When Nb<sub>3</sub>VO<sub>10</sub> in P1 is calculated with HSE06, the cell volume V (Z = 1) is 297.0 Å³ and the volume per atom is 21.22 Å³. We ran optB88-vdW on rock-salt NbC in Fm-3m and found that its cell volume V (Z = 4) is 91.55 Å³. We ran r2SCAN on MnAl<sub>31</sub> in Pm-3m and found that its cell volume V is 509.4 Å³ and its number of atoms in the cell is 32. We ran r2SCAN+rVV10 on Bi<sub>2</sub>Sn<sub>5</sub>O<sub>13</sub> in P-1 and found that its cell volume V is 556.4 Å³ and its number of formula units Z is 2. We ran SevenNet-l3i5 (machine-learned potential) on Sc<sub>2</sub>SbBi in P6<sub>3</sub>/mmc and found that its cell volume V (8 atoms) is 212.2 Å³ and its volume per atom is 26.53 Å³. When Bi2CuS2Cl3 in C2/m is calculated with vdW-DF3-opt2, the cell volume V (Z = 2) is 355.0 Å³. When In<sub>2</sub>SeS in P-6m2 is calculated with LDA, the cell volume V is 211.5 Å³ and the number of formula units Z is 2. When NiAl in P-6m2 is calculated with PBEsol, the cell volume V (Z = 1) is 24.36 Å³ and the volume per atom is 12.18 Å³. When Ce<sub>2</sub>O<sub>3</sub> in P-3m1 is calculated with r2SCAN, the cell volume V (Z = 1) is 78.75 Å³. We ran PBEsol on Be<sub>2</sub>SnGeP<sub>2</sub>As<sub>2</sub> in C2 and found that its cell volume V is 312.4 Å³ and its number of atoms in the cell is 16. We ran PET-MAD-S 1.6 (machine-learned potential) on KRbAgRhF<sub>6</sub> in F-43m and found that its cell volume V is 649.4 Å³ and its number of atoms in the cell is 40. When Na<sub>2</sub>CN<sub>2</sub> in C2/m is calculated with r2SCAN, the cell volume V (10 atoms) is 126.9 Å³ and the volume per atom is 12.69 Å³. When Pb<sub>2</sub>HfSnO<sub>6</sub> in P4mm is calculated with rSCAN, the cell volume V is 137.9 Å³ and the number of atoms in the cell is 10. When Sn3O5Te in P21 is calculated with r2SCAN+rVV10, the cell volume V is 1158 Å³ and the number of atoms in the cell is 72. We ran HSE06 on Ti<sub>2</sub>V<sub>3</sub>Ir in R-3m and found that its cell volume V (hexagonal axes) is 263.7 Å³ and its number of atoms in the cell is 18. When SnF2 in Fm-3m is calculated with r2SCAN, the cell volume V (Z = 4) is 197.5 Å³ and the volume per atom is 16.46 Å³. We ran r2SCAN+D3(BJ) on TiNb<sub>3</sub>S<sub>4</sub>Se<sub>4</sub> in P3m1 and found that its cell volume V is 251.5 Å³ and its number of formula units Z is 1. We ran MS0 on BeCdGeO<sub>4</sub> in I-4 and found that its cell volume V is 169.5 Å³, its number of atoms in the cell is 14 and its volume per atom is 12.11 Å³. When MnFe<sub>3</sub>Co<sub>3</sub> in R3m is calculated with r2SCAN (remark: doubtful), the cell volume V (hexagonal axes, 21 atoms) is 248.1 Å³. When Co<sub>3</sub>Si in Pm-3m is calculated with LDA, the cell volume V is 39.45 Å³ and the number of atoms in the cell is 4. We ran HSE06 on Cu<sub>4</sub>Si in I4/m and found that its cell volume V (10 atoms) is 119.7 Å³. We ran r2SCAN on hexagonal delafossite CuScO<sub>2</sub> and found that its cell volume V (Z = 2) is 101.7 Å³. We ran r2SCAN on Y<sub>2</sub>HfO<sub>5</sub> in Cmcm and found that its cell volume V (Z = 4) is 496.0 Å³. When Hf3SiO8 in Immm is calculated with PBEsol, the cell volume V is 270.3 Å³ and the number of atoms in the cell is 24.